Formula & Functional & Remark & Result \\
\hline
P-62m TaN(10-11) on I-43d Bi4Ge3O12(110) & r2SCAN+rVV10 with HSE06 band edges & this method failed a lab check: a barrier's change between two metals on one substrate & Schottky barrier Φ$_p$ 2.79 eV \\
amorphous Sr$_{0.6}$La$_{0.4}$O$_{1.2}$/4H-SiC heterojunction & r2SCAN with hybrid band edges & a learned potential made the glass & valence band offset (barrier for holes from 4H-SiC into Sr$_{0.6}$La$_{0.4}$O$_{1.2}$) 1.847 eV \\
crystalline ZrAlC2 on amorphous HfO2 with 7 O/nm² between them & r2SCAN with HSE06 band edges & a learned potential made the glass; doubtful & Schottky barrier Φ$_p$ 3.385 eV \\
amorphous La$_{0.9}$Sc$_{0.1}$O$_{1.09}$N$_{0.27}$/4H-SiC heterojunction & r2SCAN with hybrid band edges & a learned potential made the glass & valence band offset (barrier for holes from 4H-SiC into La$_{0.9}$Sc$_{0.1}$O$_{1.09}$N$_{0.27}$) 0.322 eV \\
W on amorphous ZrO2 & r2SCAN with HSE06 band edges & a learned potential made the glass; doubtful & Schottky barrier Φ$_p$ 3.858 eV \\
Ni$_3$Sc/amorphous HfO$_2$ & r2SCAN with HSE06 band edges & a learned potential made the glass; doubtful & Schottky barrier Φ$_p$ 4.002 eV \\
amorphous Zr$_{0.8}$Sc$_{0.2}$O$_{1.9}$/4H-SiC heterojunction & r2SCAN with hybrid band edges & a learned potential made the glass & valence band offset (barrier for holes from 4H-SiC into Zr$_{0.8}$Sc$_{0.2}$O$_{1.9}$) 2.132 eV \\
largely disordered Tl/amorphous HfSiO$_4$, interfacial oxygen 7 nm⁻² & r2SCAN with HSE06 band edges & a learned potential made the glass; doubtful & Schottky barrier Φ$_p$ 3.873 eV \\
crystalline W$_3$Mo/amorphous HfO$_2$, interfacial oxygen 2 nm⁻² & r2SCAN with HSE06 band edges & a learned potential made the glass; doubtful & Schottky barrier Φ$_p$ 3.961 eV \\
Co$_3$Ca/amorphous ZrO$_2$ & r2SCAN with HSE06 band edges & a learned potential made the glass; doubtful & Schottky barrier Φ$_p$ 4.36 eV \\
largely disordered Ag$_3$Tl/amorphous HfO$_2$ & r2SCAN with HSE06 band edges & a learned potential made the glass; doubtful & Schottky barrier Φ$_p$ 3.928 eV \\
PtTa/amorphous ZrO$_2$ & r2SCAN with HSE06 band edges & a learned potential made the glass; doubtful & Schottky barrier Φ$_p$ 3.743 eV \\
largely disordered Lu/amorphous ZrO$_2$, interfacial oxygen 7 nm⁻² & r2SCAN with HSE06 band edges & a learned potential made the glass; doubtful & Schottky barrier Φ$_p$ 4.422 eV \\
crystalline Ti$_3$TaC$_4$/amorphous HfO$_2$, interfacial oxygen 2 nm⁻² & r2SCAN with HSE06 band edges & a learned potential made the glass; doubtful & Schottky barrier Φ$_p$ 4.393 eV \\
Tb on AlGaAs2(001) & r2SCAN with HSE06 band edges & this method failed a lab check: a barrier's change between two contacts on one III–V crystal; this method failed a lab check: a barrier's change between two nitrides or other such compounds on Si or Ge; 4f levels left out & Schottky barrier Φ$_p$ 1.46 eV \\
crystalline HfLu/amorphous ZrO$_2$ & r2SCAN with HSE06 band edges & a learned potential made the glass; doubtful & Schottky barrier Φ$_p$ 4.296 eV \\
amorphous GeSiO$_4$/GaN heterojunction & r2SCAN with hybrid band edges & a learned potential made the glass & valence band offset (barrier for holes from GaN into GeSiO$_4$) 2.99 eV \\